First-principles data

Formula & Symmetry & System & Method & Remark & Result \\
\hline
Ba-Rh-Bi compound BaRh$_{2}$Bi$_{2}$ & #70 & - & r²SCAN+rVV10 & - & (ρλ)_max (worst transport axis) 43.3 ×10⁻¹⁶ Ω m² \\
barium calcium manganese oxide BaCaMn$_{2}$O$_{5}$ & #123 & Y-for-Ca substitution (YCa), 1 out of 4 & r2SCAN & not the ground state & electronic density of states near the Fermi level (within about 0.4 eV) 0.167 states/eV per atom; spin polarization around the Fermi energy 99.12 %; total spin magnetic moment of the cell 33 μ_B; highest spin magnetic moment among all atomic sites 3.529 μ_B \\
La2ZnS4 & Pnma & - & r²SCAN+rVV10 & - & dE_g/dP -3.3 meV/GPa; calculated volume deformation potential of the band gap a$_{V}$ 0.20 eV; calculated dE_g^dir/d ln V -0.76 eV; bulk modulus under hydrostatic loading 59.1 GPa \\
calcium hafnium titanium arsenide Ca$_{3}$Hf$_{2}$TiAs$_{6}$ & #12 & - & r2SCAN & - & density of states at the Fermi level with spin-orbit coupling 0.15 per eV per atom \\
FeRhF6 & R-3 & - & r²SCAN+U & - & root-mean-square displacement of iron along the c axis at 298 K 0.069 Å; u$_{rms}$ of Fe perpendicular to c at 298 K 0.072 Å; root-mean-square displacement of rhodium along the c axis at 298 K 0.063 Å; u$_{rms}$ of Rh perpendicular to c at 298 K 0.065 Å; root-mean-square displacement of fluorine along the c axis at 298 K 0.103 Å; u$_{rms}$ of F perpendicular to c at 298 K 0.096 Å \\
β-Ga$_{1.75}$Al$_{0.25}$O$_{3}$/β-Al$_{0.75}$In$_{0.5}$Ga$_{0.75}$O$_{3}$, pseudomorphic on β-Ga$_{2}$O$_{3}$(001) & - & - & a dielectric-dependent hybrid with spin–orbit coupling & - & conduction band offset ΔE$_{c}$ (positive if lower in β-Ga1.75Al0.25O3) -0.125 eV; calculated band gap of β-Ga1.75Al0.25O3 5.231 eV; calculated band gap of β-Al$_{0.75}$In$_{0.5}$Ga$_{0.75}$O$_{3}$ 4.990 eV \\
lanthanum manganese boride LaMnB$_{4}$ & #55 & - & r2SCAN & - & density of states at the Fermi level 0.24 per eV per atom \\
CaMnO$_{5}$Si & #15 & - & PBE0 & - & calculated min. direct gap 4.24 eV; theoretical density 3.90 g/cc; energy relative to the most stable decomposition products 22 meV atom⁻¹ \\
CrNa$_{3}$O$_{8}$P$_{2}$ & #12 & - & r²SCAN+U & - & G 53.3 GPa; Young's modulus of elasticity 134 GPa; Poisson's ratio ν 0.26; theoretical density 3.32 g/cc; bulk modulus under hydrostatic loading 90.3 GPa; Ranganathan–Ostoja-Starzewski anisotropy index 0.99 \\
magnesium mercury telluride MgHgTe$_{2}$ & #122 & Hg vacancy (VHg) & r²SCAN+rVV10 with HSE06 band edges & further charges may be stable & ZPL (e⁻ capture at q = -1) 0.96 eV; Franck–Condon shift for electron capture at charge -1 0.41 eV; mean phonon energy E$_{ph}$ for capture of an electron by the -1 charge state 17 meV; lower bound on the electron–phonon coupling strength (Huang–Rhys S) for electron capture at defect charge -1 24.0; classical nonradiative multiphonon (NMP) barrier for electron capture in charge state -1 0.18 eV; free-to-bound emission peak (radiative electron capture, initial q = -1) 0.55 eV \\
La(CN2)F & P21/m & - & r2SCAN & - & rms vibrational amplitude of lanthanum along a single axis at T = 0 K 0.034 Å; rms vibrational amplitude of carbon along a single axis at T = 0 K 0.058 Å; rms vibrational amplitude of nitrogen along a single axis at T = 0 K 0.065 Å; rms vibrational amplitude of fluorine along a single axis at T = 0 K 0.062 Å \\
YIrCuIn & F-43m & - & r2SCAN & - & formation enthalpy -0.43 eV/atom \\
K4Ca4AsP3 & Amm2 & - & r2SCAN & - & volume 31.9 Å³ per atom \\
V-W-Al compound V$_{2}$WAl & #123 & - & r2SCAN & - & magnitude of the V spin magnetic moment with spin-orbit coupling 1.03 μ_B \\
Zr-Ti-Au compound Zr$_{2}$TiAu & #123 & under biaxial strain of +1.6% in the (100) plane & HSE06 & doubtful & mean Fermi speed 2.984 10⁵ m/s \\
hexagonal OZr & - & uniaxial [1$\bar{1}$00] strain of -0.8% & r2SCAN & - & average transverse strain 0.195 % \\